Simulation summary

At the r2SCAN with HSE06 band edges level, hydrogen at an interstitial site in hexagonal tungsten disilicide (in the growth that favours it most) shows an energy of defect formation with the Fermi level at the gap centre of 2.83 eV. At the r²SCAN level, La6IrO12 (space group R-3) (at 300 K) shows a median free path ℓ of the phonons that carry heat of 38 nm, a median group velocity vg of the heat carriers of 2.6 km/s and a median relaxation time of heat-carrying phonons of 16 ps. According to GAM, BeHgZnTe3 (space group Imm2) has a frequency of the lowest Γ-point optical mode (negative values denote imaginary frequencies) of 28.30 cm-1. According to r²SCAN, Sc6Ni5Al (space group Cmmm) has an imaginary dielectric function ε2 (interband only) at 3 eV of 13 and an imaginary dielectric function ε2 (interband only) at 5 eV of 8.4. At the HSE06 with spin–orbit coupling level, electrons in YAlTiO5 (space group Pbam) shows a 300 K Seebeck coefficient when doped to 1e+18 carriers per cubic centimeter of -549 uV/K, a 300 K Seebeck coefficient when doped to 1e+19 carriers per cubic centimeter of -352 uV/K, a 300 K Seebeck coefficient when doped to 1e+20 carriers per cubic centimeter of -168 uV/K and a 300 K Seebeck coefficient when doped to 1e+21 carriers per cubic centimeter of -50 uV/K. According to r²SCAN, Na2YCuF8 (space group P-1) has a volume of 13.7 Å3/atom. According to r2SCAN with HSE06 band edges, Al on Mg's site in MgZn2(AsO4)2 (space group P21/c) (in the growth that favours it most) (remark: further charges may be stable) has an energy of defect formation with the Fermi level at the gap centre of 0.20 eV. At the HSE level, chalcopyrite MgGeAs2 (100) on tetragonal CdGeAs2 (100), fit 2 (remark: not checked against measurements) shows a VBO (MgGeAs2 − CdGeAs2) of -0.40 eV and a CBO (MgGeAs2 − CdGeAs2) of 0.67 eV. At the r2SCAN+rVV10 level, C17H18O5 (space group C2) shows a per-atom electron population of the occupied C(2p) states of 2.7, an occupied C 2p band center relative to the valence band maximum of -5.00 eV, a per-atom electron population of the occupied H(1s) states of 0.7, an occupied H 1s band center relative to the valence band maximum of -4.90 eV, a per-atom electron population of the occupied O(2p) states of 4.4 and an occupied O 2p band center relative to the valence band maximum of -4.05 eV. According to r2SCANh, CdZn2S3 (space group Cmc21) has an electronic part of the relative permittivity (εel) of 5.16, a wavenumber of the lowest optical phonon at the Γ point of 58 cm-1 and a highest Γ-point phonon frequency including LO–TO splitting of 341 cm-1. According to r²SCAN, RhPd3B2 (space group C2/m) has an absorption cross section per particle volume (C_abs/V) for a small sphere immersed in water, 400 to 700 nm of 18 μm²/μm³ and an absorption cross section per particle volume (C_abs/V) for a small sphere immersed in water, 700 to 1350 nm of 5.6 μm²/μm³. According to r2SCAN+rVV10 with HSE06 band edges, cadmium on the zinc site in Cd4ZnTe5 (space group R3m) (in the growth that favours it most) (remark: Its formation energy is below zero at every Fermi level, so either the crystal takes up this defect in bulk, or a competing phase that would limit it isn't listed) has a formation energy (charge 0, Fermi level at VBM) of -0.20 eV. At the r2SCAN+rVV10 level, PtAgBi2 (space group P-3m1) shows a volume of 24.1 Å3/atom. According to r2SCAN+rVV10, C13H17NOS (space group P-1) has an average electron effective mass of 3.30 m₀. According to r²SCAN, Pt7Al (space group Fm-3m) (remark: doubtful: the average over energy may be far from the value at the Fermi level itself, and can even change the other way) has a density of states N(E) averaged over approximately EF ± 0.2 eV of 1.023 states/eV per atom. According to r2SCAN+rVV10, C9H10N6O9Zn (space group P-1) has a Bader volume averaged over Zn sites of 9.5 Å³, a Bader volume averaged over C sites of 9.0 Å³, a Bader volume averaged over O sites of 16.1 Å³, a Bader volume averaged over N sites of 9.8 Å³ and a Bader volume averaged over H sites of 4.6 Å³.